{"formula": "LaCo2Sn2", "sg": "P4/nmm", "xc": "DFT (r2SCAN)", "formation energy relative to the convex hull [meV atom⁻¹]": 143, "atomisation energy per atom [eV per atom]": 4.27, "D(EF) [per eV per atom]": 0.63, "γ_band [mJ/(mol K²)]": 7.40, "density [g/cm³]": 7.74, "formation energy with SOC [eV per atom]": -0.293}
{"formula": "Cr8Nb3Si8", "sg": "Pnma", "xc": "DFT (r2SCAN)", "formation energy relative to the convex hull [meV atom⁻¹]": 0.0, "atomisation energy per atom [eV per atom]": 4.83, "D(EF) [per eV per atom]": 0.57, "γ_band [mJ/(mol K²)]": 25.7, "density [g/cm³]": 6.03}
{"formula": "AlPt12Y3", "sg": "P4/mmm", "xc": "DFT (r2SCAN)", "formation energy relative to the convex hull [meV atom⁻¹]": 13, "atomisation energy per atom [eV per atom]": 6.22, "D(EF) [per eV per atom]": 0.66, "γ_band [mJ/(mol K²)]": 25.0, "density [g/cm³]": 16.49, "formation energy with SOC [eV per atom]": -0.923}
{"formula": "Al2Au4CuLa", "sg": "R-3m", "xc": "DFT (r2SCAN)", "formation energy relative to the convex hull [meV atom⁻¹]": 72, "atomisation energy per atom [eV per atom]": 4.13, "D(EF) [per eV per atom]": 0.34, "γ_band [mJ/(mol K²)]": 6.40, "density [g/cm³]": 11.44, "formation energy with SOC [eV per atom]": -0.562}
{"formula": "Cu3Ni2Ti2", "sg": "C2/m", "xc": "DFT (r2SCAN)", "formation energy relative to the convex hull [meV atom⁻¹]": 35, "atomisation energy per atom [eV per atom]": 4.57, "D(EF) [per eV per atom]": 0.44, "γ_band [mJ/(mol K²)]": 7.35, "density [g/cm³]": 7.73}
{"formula": "TcMg2Ac3O9", "sg": "P-3m1", "xc": "DFT (r2SCAN)", "formation energy relative to the convex hull [meV atom⁻¹]": 0.0, "atomisation energy per atom [eV per atom]": 6.11, "D(EF) [per eV per atom]": 0.31, "γ_band [mJ/(mol K²)]": 11.1, "density [g/cm³]": 8.42, "formation energy with SOC [eV per atom]": -3.054}
{"formula": "Zn2AgCa2P3", "sg": "P63/mmc", "xc": "DFT (r2SCAN)", "formation energy relative to the convex hull [meV atom⁻¹]": 39, "atomisation energy per atom [eV per atom]": 3.34, "D(EF) [per eV per atom]": 0.03, "γ_band [mJ/(mol K²)]": 0.48, "density [g/cm³]": 4.29}
{"formula": "Zn4YBa", "sg": "P6/mmm", "xc": "DFT (r2SCAN)", "formation energy relative to the convex hull [meV atom⁻¹]": 0.0, "atomisation energy per atom [eV per atom]": 2.36, "D(EF) [per eV per atom]": 0.67, "γ_band [mJ/(mol K²)]": 9.54, "density [g/cm³]": 5.65}